Computed values

[r2SCAN+U] MoRb2OF5 (I4mm): spontaneous magnetization = 0.071 T
[r2SCAN meta-GGA] GdCoGa2 intermetallic (Cmmm): spontaneous magnetization = 0.00 T, magnitude of the spin polarisation of the Fermi-level density of states = 0.00 %
[r2SCAN meta-GGA] CrCo2Pt intermetallic (P4/mmm): spontaneous magnetization = 0.028 T, degree of spin polarisation at the Fermi energy = 89 %
[r2SCAN meta-GGA] Sb2P5O16 (Pc): spontaneous magnetization = 0.031 T
[r2SCAN meta-GGA] YSc5Al3 intermetallic (P6_3/mcm): spontaneous magnetization = 0.12 T, degree of spin polarisation at the Fermi energy = 44 %
[r2SCAN meta-GGA] Ni15Zn4Al intermetallic (P4/mmm): spontaneous magnetization = 0.36 T, degree of spin polarisation at the Fermi energy = -61 %
[r2SCAN meta-GGA] EuB2O4Cl (P-1): spontaneous magnetization = 0.67 T
[r2SCAN meta-GGA] Zr2FeRh intermetallic (P4/mmm): spontaneous magnetization = 0.15 T, degree of spin polarisation at the Fermi energy = 46 %
[r2SCAN+U] copper(II) orthophosphate (Cu3(PO4)2) (P2_1/c): spontaneous magnetization = 0.085 T
[r2SCAN+U+rVV10] Ta2VF12 (tantalum vanadium fluoride) (P-1): spontaneous magnetization = 0.17 T
[r2SCAN+U] Cs5Ce2Cl12 (C2/m): spontaneous magnetization = 0.017 T, degree of spin polarisation at the Fermi energy = 100 %
[r2SCAN meta-GGA] Ba4Mg3Zn2 intermetallic (C2/m): spontaneous magnetization = 0.012 T, degree of spin polarisation at the Fermi energy = -4 %